First-principles data

formula  space group  system  method  Sommerfeld coefficient γ [mJ/(mol K²)]  experiment
V₃ZnN₂  No. 194  -  PBEsol+DMFT  12.018  -
Ti₃AlC₂  No. 194  -  PBEsol+DMFT  4.620  Sommerfeld coefficient = 4.5 mJ/(mol K²) (MAX phase, low-temperature heat capacity)
Ti₃Bi  No. 223  -  PBEsol+DMFT  25.604  -
CaRhAsF  No. 129  (100) surface, d_slab = 10.0 Å  PBEsol+DMFT  3.480  -
MoPt  No. 187  -  PBEsol+DMFT  3.884  -
Rh₂NiZn₄  No. 139  -  PBEsol+DMFT  2.884  -
CoAg₂Sb₈  No. 2  -  PBEsol+DMFT  12.57  -
Hf4TiN5  I4/m  (110) surface, 14.9 Å film  PBEsol+DMFT  11.55  -
Zr₂CrWTa₄C₈  No. 2  biaxial ε∥ = -3%, (001) plane  PBEsol+DMFT  28.62  -
TaPt2Ni  Pmmn  -  PBEsol+DMFT  5.512  -
L21 TiCo₂Al  -  uniaxial [110] strain of -1%  PBEsol+DMFT  18.160  -
V3Zn6Al2Ga  C2/m  -0.75% biaxial strain in the (001) plane  PBEsol+DMFT  13.69  -